Simulation summary

formula, symmetry, theory, reflectance at a wavelength of 450 nm [%], reflectance at a wavelength of 550 nm [%], reflectance at a wavelength of 633 nm [%], reflectance at a wavelength of 650 nm [%]
NiRh4, Immm, r²SCAN, 76, 80, 81, 81
PtInAl, Pnma, r²SCAN, 57, 60, 59, 60
Sn4Te3Se, Cmmm, r2SCAN+rVV10, 70, 73, 73, 72
Zr5S8, C2/m, r²SCAN, 29, 19, 18, 20
ZrPd5Al, P4/mmm, r²SCAN, 64, 60, 57, 56
Ba2Au7Sb, P-4m2, r²SCAN, 48, 52, 57, 57
SrMg3Ir2, P6/mmm, r²SCAN, 51, 54, 52, 52
BaAcAg4, P6/mmm, r²SCAN, 53, 67, 67, 68
YCo2As2, P4/nmm, r²SCAN, 39, 47, 47, 47
Pt6Bi2As, C2/m, r²SCAN, 56, 58, 56, 57
Ce2Rh3Be, R-3m, r²SCAN, 58, 59, 59, 59
AgBiVO5, C2/c, r²SCAN, 19, 16, 14, 15
MgGa2, P6/mmm, r²SCAN, 83, 88, 89, 88
Ba2PdPt3Ga4, P-4m2, r²SCAN, 45, 61, 62, 63
CaHfBi, P4/nmm, r2SCAN+rVV10, 42, 32, 50, 51
Mo3As7, Im-3m, r²SCAN, 56, 53, 48, 47
Ca3MgPd3, Cmcm, r²SCAN, 42, 52, 62, 64
YPd2Sb, Fm-3m, r²SCAN, 35, 58, 62, 60
La2RhAg, P2_1/m, r²SCAN, 53, 52, 52, 51
Ca2CoGa4Ge2, I4/mmm, r²SCAN, 44, 51, 52, 51
Sc2TaRu3, P4/mmm, r²SCAN, 50, 49, 55, 55
Zr2Rh, I4/mmm, r²SCAN, 56, 59, 60, 59
MoFeSi, F-43m, r²SCAN, 53, 59, 68, 69
YPd3In2, P-3m1, r²SCAN, 33, 48, 59, 63